Simulation summary

Compound & Space group & Case & Functional & Remark & Result \\
\hline
a-GeO$_2$-TiO$_2$ (molar ratio 89:11) & - & - & r2SCAN+rVV10 & a learned potential made the glass & density 3.61 g/cm³ \\
monoclinic Ga$_3$NiCo & P2/m, monoclinic & - & r²SCAN & - & states at the Fermi level per eV per atom of its element (Co 3d) 0.82; states at the Fermi level per eV per atom of its element (Ni 3d) 0.43; states at the Fermi level per eV per atom of its element (Ga 4s) 0.029; states at the Fermi level per eV per atom of its element (Ga 4p) 0.19 \\
orthorhombic SnCa$_2$O$_4$ & Pbam, orthorhombic & substitutional lithium on the calcium site, Δμ at the growth limit of lowest defect ΔH$_f$ & r2SCAN with HSE06 band edges & - & formation energy with Fermi level at valence band top (charge +2) 0.36 eV; formation energy with Fermi level at valence band top (charge 0) 1.88 eV; formation energy with Fermi level at valence band top (charge -1) 3.13 eV \\
BiScO$_3$/PbTiO$_3$ heterojunction (substrate: PbTiO$_3$(001)) & - & - & a dielectric-dependent hybrid + SOC & - & hole barrier from the first layer into the second -0.007 eV; calculated first layer's gap 3.612 eV; calculated second layer's gap 2.467 eV \\
Ca3Fe2Si3O12 & Ia-3d & - & r²SCAN & - & cohesive energy 6.07 eV per atom \\
orthorhombic CrCs$_2$As$_2$ & Ibam, orthorhombic & - & r²SCAN & - & mean field temperature 1490 K; Curie Weiss temperature 1490 K; magnon bandwidth 691 meV \\
CdAs$_2$O$_6$(10$\bar{1}$0) (P$\bar{3}$1m) covered by ScN(100) (Fm$\bar{3}$m) & - & - & r2SCAN+rVV10 & - & work of separation 0.98 J/m²; shortest distance across 2.23 Å; interface dipole -1.89 eV \\
rhombohedral V$_2$Nb$_2$BaO$_{11}$ & R$\bar{3}$m, rhombohedral & - & r²SCAN & - & distance to the next valence band 0.08 eV \\